{"formula": "Ga2AlNP2", "sg": "No. 156", "case": "+3% biaxial strain in the (0001) plane, other dimensions held", "xc": "TM", "mean biaxial stress (tension positive) [GPa]": 6.326}
{"formula": "CuAlSeS", "sg": "No. 24", "case": "at 300 K", "xc": "r2SCAN", "κ_ph [W/m-K]": 5.2, "lattice thermal conductivity κ_l in the absence of isotopic disorder [W/m-K]": 5.2, "polycrystalline lattice thermal conductivity (100 nm grain size) [W/m-K]": 2.3, "lattice thermal diffusivity [mm²/s]": 2.8, "isochoric heat capacity per unit volume [MJ/(m³ K)]": 1.86, "heat-capacity-weighted anharmonic phonon linewidth as a percentage of frequency": 2.7}
{"formula": "Co2NpCl8", "sg": "No. 15", "xc": "r²SCAN+U+rVV10", "average volume per atom [Å³/atom]": 23.0}
{"formula": "KBeCrTe3", "sg": "No. 63", "xc": "r²SCAN+rVV10", "magnetic polarization J [T]": 0.21, "spin polarization at the Fermi level [%]": 80}
{"formula": "In3BN2P2", "sg": "No. 156", "xc": "SevenNet-l3i5 (machine-learned potential)", "average volume per atom [Å³/atom]": 17.3}
{"formula": "Zn2Fe(PO4)2", "sg": "No. 2", "case": "at 300 K", "xc": "r²SCAN+U", "κ_ph [W/m-K]": 2.3, "lattice thermal conductivity κ_l in the absence of isotopic disorder [W/m-K]": 2.3, "polycrystalline lattice thermal conductivity (100 nm grain size) [W/m-K]": 1.9, "lattice thermal diffusivity [mm²/s]": 1.0, "isochoric heat capacity per unit volume [MJ/(m³ K)]": 2.34, "heat-capacity-weighted anharmonic phonon linewidth as a percentage of frequency": 5.1}
{"formula": "MgCoP", "sg": "P4/nmm", "xc": "r2SCAN", "density of states at the Fermi level [per eV per atom]": 0.42}
{"formula": "Hf3ZrO", "sg": "No. 8", "case": "(100) surface", "xc": "r2SCAN", "remark": "on the Hf3Zr side of (100), N next to Hf, H to Hf and Zr", "ΔE‡_diss(NH3*, r²SCAN) [eV]": 0.39, "r2SCAN saddle-point energy for NH3 dissociation [eV]": -0.724, "DFT-r2SCAN energy of side-by-side NH3 dissociation products [eV]": -3.11}
{"formula": "CeSn3", "sg": "No. 221", "xc": "MS2", "remark": "in its own antiferromagnetic order", "total magnetic moment per atom [μB per atom]": 0.00}
{"formula": "La2C2Te", "sg": "No. 15", "case": "(31-1) surface", "xc": "r²SCAN+rVV10", "surface energy per unit area [J/m²]": 0.66}
{"formula": "Zr2CN", "sg": "No. 166", "case": "(10-14) surface", "xc": "r2SCAN", "surface energy per unit area [J/m²]": 1.60}
{"formula": "Zr4Ti4Ag3Au", "sg": "No. 107", "xc": "HSE06", "formation enthalpy [eV/atom]": -0.13}
{"formula": "Y3Co4", "sg": "No. 71", "xc": "r2SCAN", "shear modulus [GPa]": 37.6, "Young's modulus [GPa]": 98.3, "Poisson ratio": 0.31, "density [g/cm3]": 6.16, "bulk modulus [GPa]": 85.0, "universal anisotropy factor A_U": 0.18}
{"formula": "YIrGa4", "sg": "No. 51", "xc": "r2SCAN", "average Bader volume of Y [Å3]": 16.1, "average Bader volume of Ir [Å3]": 22.4, "average Bader volume of Ga [Å3]": 17.2}
{"formula": "ScNbO4", "sg": "No. 12", "case": "p-type transport", "xc": "HSE06+SOC", "remark": "The holes are so heavy that they may hop rather than move in bands, which the calculation assumes", "Seebeck coefficient (1e+18 cm⁻³ doping, 900 K) [uV/K]": 884, "Seebeck coefficient (1e+19 cm⁻³ doping, 900 K) [uV/K]": 685, "Seebeck coefficient (1e+20 cm⁻³ doping, 900 K) [uV/K]": 487, "Seebeck coefficient (1e+21 cm⁻³ doping, 900 K) [uV/K]": 287}
{"formula": "Tl3Y3TiS8", "sg": "No. 166", "xc": "r²SCAN+rVV10", "d_NN(Ti–S) [Å]": 2.49, "d_NN(Y–S) [Å]": 2.70, "d_NN(Tl–S) [Å]": 3.16}
{"formula": "MgMn2V2O8", "sg": "No. 38", "xc": "r²SCAN+U", "highest lattice vibrational frequency [cm^-1]": 971, "highest long-wavelength LO phonon frequency ω_LO [cm^-1]": 971, "first moment of the normalized phonon density of states [cm^-1]": 378, "Debye temperature from the mean phonon frequency [K]": 725, "largest gap in the phonon spectrum [cm^-1]": 119, "zero-point vibrational energy [meV atom⁻¹]": 70.3}
{"formula": "CuPd2O4", "sg": "No. 227", "xc": "r²SCAN+U", "d_NN(Cu–O) [Å]": 2.04, "d_NN(Pd–O) [Å]": 2.07}
{"formula": "orthorhombic Gd3NbO7 (100) on top of monoclinic Cu2GeS3 (010)", "xc": "r²SCAN+rVV10", "ideal work of separation [J/m²]": 1.34, "minimum interfacial distance [Å]": 1.78}
{"formula": "HfS2I2", "sg": "No. 12", "xc": "r²SCAN+rVV10", "calculated smallest valence-to-conduction band separation at the same k-point [eV]": 1.81, "calculated electronic band gap E_g with SOC included [eV]": 1.64}
{"formula": "Ba3SbO", "sg": "No. 221", "xc": "r²SCAN+rVV10", "B_0 [GPa]": 46}
{"formula": "Ba2Sr6Pt", "sg": "No. 225", "xc": "r2SCAN", "magnetic polarization J [T]": 0.010, "spin polarization at the Fermi level [%]": 6}
{"formula": "Pt4NiCu5", "sg": "C2/m", "xc": "r2SCAN", "density of electronic states g(E) within roughly 0.2 eV on either side of the Fermi level [states/eV per atom]": 0.584, "spin polarization near the Fermi level [%]": -28.80, "largest on-site spin moment [μ_B]": 0.992}
{"formula": "CsHgScF6", "sg": "No. 149", "xc": "r2SCAN", "distance to the convex hull [meV atom⁻¹]": 47, "crystal binding energy relative to isolated atoms [eV/atom]": 4.25, "density [g/cm3]": 4.32, "spin-orbit-corrected formation energy per atom [eV/atom]": -3.084}